When RbCo2ScBr8 (space group C2/m) is calculated with r2SCAN+U+rVV10, the mean electron effective mass is 13.00 electron masses.
We ran r2SCAN+rVV10 on CsRb3Te2 (space group P-4m2) and found that its distance to the next valence band is 0.00 eV.
When the (110) surface of Ba2CoRuO6 (space group C2/m) (ending in half a plane of Co over Ba) is calculated with r2SCAN+U, the surface energy is 0.88 J/m².
We ran r2SCAN with HSE06's shift on amorphous 44.4In2O3–51.9SnO2–3.7Ga2O3 (mol%) (remark: a learned potential made the glass) and found that its theoretical Tauc gap is 2.138 eV and its refractive index at 633 nm is 2.103.
When HgCd2 (space group I4/mmm) is calculated with r²SCAN, the ratio of the second-greatest to the greatest of the three principal plasma energies is 1, the share of sunlight that a flat surface absorbs is 19 %, the transmittance of daylight through a film 10 nm thick is 15 %, the plasmonic quality −ε1/ε2 at 633 nm is 1.12, the reflectance at 633 nm is 76 % and the contrast of the reflectance between polarisations at 633 nm is 14 points.
We ran PBEsol on Cd2Be2SeTe3 (space group P3m1) and found that its bulk modulus is 49 GPa.
We ran r²SCAN on KBaBiPoO6 (space group P2_1/m) and found that its states at the Fermi level per eV per atom of its element (Ba 5d) is 0.002, its states at the Fermi level per eV per atom of its element (Bi 6s) is 0.18, its states at the Fermi level per eV per atom of its element (Bi 6p) is 0.032, its states at the Fermi level per eV per atom of its element (Po 6p) is 0.018 and its states at the Fermi level per eV per atom of its element (O 2p) is 0.11.
We ran r2SCAN+rVV10 with HSE06 band edges on the Va_I defect in scandium(III) iodide (ScI3) (space group R-3) and found that its unpaired electrons (charge +1) is 0.00, its unpaired electrons (charge 0) is 1 and its unpaired electrons (charge -1) is 2.
We ran r²SCAN on Sc2AuGa2(110) surface (space group P4/mbm) (terminated by Ga over Sc) and found that its work function is 3.66 eV.
We ran r²SCAN on ScZrNi2 (space group Amm2) and found that its elastic constant (C11) is 173 GPa, its elastic constant (C12) is 99.2 GPa, its elastic constant (C13) is 115 GPa, its elastic constant (C22) is 142 GPa, its elastic constant (C23) is 104 GPa and its elastic constant (C33) is 174 GPa.
When Sr5CaZn4 (space group P4/mmm) is calculated with r²SCAN, the electrons per atom (filled shells, Zn 3d) is 10 and the band centre from the Fermi level (filled shells, Zn 3d) is -7.18 eV.
We ran r2SCAN+U on NaCo2F6 (space group P312) and found that its largest atomic moment is 3.15 μB, its magnetisation is 0.00 T and its lead of parallel spins over the best other order is -3 meV per magnetic atom.